DFT results

## Dy2Fe2Zn [Fdd2]
GGA-PBE results
conventional cell volume (Z = 8): 759.2 Å³

## tetragonal AlZn₄Ti₅ [P4/mmm]
PET-OMat-S (machine-learned potential) results
conventional cell volume (10 atoms): 156.8 Å³

## rhombohedral TiCr₄C₅ [R3̄m]
HSE06 hybrid DFT results
conventional cell volume (hexagonal axes, 30 atoms): 271.5 Å³

## monoclinic Ga₂Fe₃ [C2/m]
r2SCAN meta-GGA results
conventional cell volume: 126.7 Å³
number of atoms in the cell: 10

## MoSiGe [P3212]
r2SCAN meta-GGA results
conventional cell volume (9 atoms): 127.3 Å³

## half-Heusler LiCaAs [F-43m]
HSE06 hybrid DFT results
conventional cell volume: 294.4 Å³
number of formula units Z: 4
volume per atom: 24.53 Å³

## orthorhombic Ta₃N₅
HSE03+SOC results
conventional cell volume (32 atoms): 407.0 Å³
volume per atom: 12.72 Å³

## tetragonal Cu₂Ga [I4/mmm]
PET-MAD-S 1.6 (machine-learned potential) results
conventional cell volume (Z = 2): 75.29 Å³